DFT results

[PBEsol] BaAg2As2 (I4/mmm, tetragonal): volume of the conventional unit cell = 225.6 Å³, number of formula units Z = 2
[SevenNet-0 (machine-learned potential)] Ag9Cu3Sn4 (Pm, monoclinic): volume of the unit cell (Z = 1) = 291.7 Å³